Calculated properties

We ran r2SCAN meta-GGA on Mo4O9F3 (R3) (wavelength: 555, thickness: 200) and found that its yellowness (b*) is -6, its chroma in the L*a*b* color space is 29, its α_sol (flat surface) is 58 %, its visible light transmittance of a film 200 nm thick is 6 %, its hyperbolic bandwidth is 0.00 eV and its difference in reflectivity between polarization directions at a wavelength of 555 nm is 0 points.